## Mo4B (P4_2/mnm)
r²SCAN results
volume of the conventional unit cell: 272.8 Å³
number of atoms in the cell: 20
volume per atom: 13.64 Å³

## K2Mg2AsBi (P4mm)
HSE06 results
unit cell volume (Z = 1): 181.6 Å³

## RbBaTaO4 (P21/m)
HSE06 results
cell volume (Z = 2): 367.9 Å³
volume per atom: 26.28 Å³

## SnTeO4 (Pnma)
PBEsol results
unit cell volume: 421.2 Å³
number of formula units Z: 4

## Au3InSb2 (I4/mmm)
r²SCAN results
unit cell volume (12 atoms): 277.6 Å³

## TlBeF3 (Pnma)
PBE results
unit cell volume (Z = 4): 346.2 Å³

## MnAu6Ag2 (C2/m)
PET-OMat-S (machine-learned potential) results
volume of the unit cell: 315.9 Å³
number of formula units Z: 2
volume per atom: 17.55 Å³

## CoNiGeSi (Pmn2_1)
PBEsol results
cell volume V (Z = 2): 98.34 Å³
volume per atom: 12.29 Å³

## PbTeI6 (R3)
rev-vdW-DF2 results
unit-cell volume (hexagonal axes): 1011 Å³
number of formula units Z: 3

## CaYGaSi (Amm2)
PBEsol results
cell volume (Z = 2): 183.5 Å³

## LaRuSi2 (P2_1/m)
r²SCAN results
unit cell volume: 153.1 Å³
number of atoms in the cell: 8

## Ca2NbO4 (I4/mmm)
MACE-MPA-0 (machine-learned potential) results
cell volume V: 195.6 Å³
number of atoms in the cell: 14
volume per atom: 13.97 Å³

## CuInO2 (P4mm)
LDA results
volume of the unit cell: 45.43 Å³
number of formula units Z: 1

## ordered Sn0.25Ge0.75 (P-3m1)
PET-OMAD-S (machine-learned potential) results
unit-cell volume (8 atoms): 205.2 Å³

## FeRh2Zn (P4/mmm)
PET-OMat-S (machine-learned potential) results
cell volume (Z = 1): 54.72 Å³

## FeRuSb4 (P2/m)
r²SCAN results
volume of the unit cell (Z = 1): 126.6 Å³
volume per atom: 21.10 Å³

## Ga3PAs2 (P6_3mc)
r²SCAN results
unit-cell volume: 262.7 Å³
number of formula units Z: 2

## Zr3VCN3 (P4/mmm)
MACE-MPA-0 (machine-learned potential) results
remark: not the ground state
volume of the conventional unit cell: 93.20 Å³
number of formula units Z: 1

## AlN (F-43m)
PET-OMat-S+D3(BJ) (machine-learned potential) results
volume of the conventional unit cell: 83.50 Å³
number of atoms in the cell: 8

## Sc3Co4Ag (Im-3m)
r²SCAN results
volume of the conventional unit cell (Z = 2): 241.0 Å³

## Zr8AlIn (P4/m)
LDA results
conventional cell volume: 208.1 Å³
number of atoms in the cell: 10

## RbHS (P2_1/m)
PBEsol+D3 results
cell volume V (Z = 2): 145.9 Å³

## RbGeCl3 (R3c)
r²SCAN results
cell volume (hexagonal axes, Z = 6): 937.2 Å³

## NiZnAl4 (I422)
PBEsol results
unit cell volume (Z = 2): 175.4 Å³

## Hg3Zn3STe5 (P3m1)
PBEsol+D3(BJ) results
conventional cell volume (12 atoms): 351.1 Å³
volume per atom: 29.26 Å³

## InI (Fm-3m)
r²SCAN results
volume of the unit cell: 339.4 Å³
number of formula units Z: 4

## Sc2Ni2In (P4/mbm)
PET-MAD-S 1.6 (machine-learned potential) results
conventional cell volume (Z = 2): 168.7 Å³

## LaCuO3 (R-3c)
HSEsol results
unit cell volume (hexagonal axes): 333.0 Å³
number of formula units Z: 6

## Ru4GeB (P4mm)
PET-OMat-S (machine-learned potential) results
cell volume V (Z = 1): 80.00 Å³
volume per atom: 13.33 Å³

## RbKAuAs (P2_1/m)
r²SCAN+D3(BJ)-ATM results
unit cell volume (Z = 2): 242.8 Å³

## ZrZn3 (P6_3/mmc)
r²SCAN results
cell volume: 128.1 Å³
number of atoms in the cell: 8
volume per atom: 16.01 Å³

## Ga2AlAs3 (Cc)
r²SCAN results
unit cell volume: 547.2 Å³
number of formula units Z: 4